Task: estimate the HSE06 result for BaCaSe2 (P6_3/mmc, #194).
Answer: volume of the conventional unit cell (8 atoms) 246.8 Å³

Task: estimate the r2SCAN result for ScNb5C6 (P4/mmm).
Answer: cell volume 136.4 Å³, number of atoms in the cell 12 and volume per atom 11.37 Å³

Task: estimate the PBE result for Ag3CuIn4 (Pmm2, #25).
Answer: cell volume V (Z = 1) 170.4 Å³

Q: What does PBEsol give for Nb8AlGaGe2 (P422, #89)?
A: The unit cell volume is 200.6 Å³ and the number of formula units Z is 1.

Q: What does PBEsol give for MgZn2Be3As3H3 (R3, #146)?
A: The volume of the unit cell (hexagonal axes, Z = 3) is 449.9 Å³ and the volume per atom is 12.50 Å³.

Task: estimate the HSE06 result for TlHgO2Cl (C2/m, #12).
Answer: unit-cell volume 413.2 Å³, number of atoms in the cell 20 and volume per atom 20.66 Å³

Task: estimate the rVV10 result for ReMo3O12 (Pm, #6).
Answer: unit cell volume (16 atoms) 203.3 Å³

Q: What does PBEsol give for LaBiO2Se (P2_1/m, #11)?
A: The unit cell volume is 206.6 Å³ and the number of formula units Z is 2.